Within r²SCAN+rVV10, cubic HgBe7Te8 (F-43m, cubic) is found to have a magnetic moment of 0.00 μB per atom.
orthorhombic PbBi3O7 (C2221, orthorhombic) was studied in r²SCAN, where its magnetic moment equals 0.00 μB per atom.
Within r²SCAN+rVV10, rhombohedral La2MgN (R3m, rhombohedral) is found to have a magnetic moment of 0.18 μB per atom.
Within r²SCAN+rVV10, monoclinic Na3La2PaSe6 (C2/m, monoclinic) is found to have a magnetic moment of 0.00 μB per atom.
Within r²SCAN+rVV10, tetragonal TaNbCo4Al6 (I4/mmm, tetragonal) (on the lattice of TaNbRh4Al6) is found to have a magnetic moment of 0.20 μB per atom.
CaFe2O4-type strontium yttrate was studied in r²SCAN, where its magnetic moment equals 0.00 μB per atom.
Within HSE06, BaSrCaFeO5 (Imm2) (at 2 GPa) (remark: doubtful) is found to have a magnetic moment of 0.36 μB per atom.
Within r²SCAN, tetragonal UScPt6 (P4/mmm, tetragonal) is found to have a magnetic moment of 0.00 μB per atom.
orthorhombic Y2BiNpO8 (Cmmm, orthorhombic) was studied in r²SCAN, where its magnetic moment equals 0.00 μB per atom.
monoclinic NpSb2O6 (C2/m, monoclinic) was studied in r²SCAN+rVV10, where its magnetic moment equals 0.00 μB per atom.
orthorhombic Pr2CuNi3B4 (C222, orthorhombic) was studied in PBEsol, where its magnetic moment equals 0.48 μB per atom.
tetragonal SrCu2O4 (P4/mnc, tetragonal) was studied in HSE06, where its magnetic moment equals 0.00 μB per atom.
Within r²SCAN, hexagonal Zr3Co2PtAl3 (P-62m, hexagonal) is found to have a magnetic moment of 0.00 μB per atom.
trigonal CaRhAsO6 (P-31c, trigonal) was studied in r²SCAN, where its magnetic moment equals 0.22 μB per atom.
C13H9MnNO5 (Imma) was studied in r²SCAN+rVV10, where its magnetic moment equals 0.00 μB per atom.
Within r²SCAN, Ta3Si (Pnma) is found to have a magnetic moment of 0.00 μB per atom.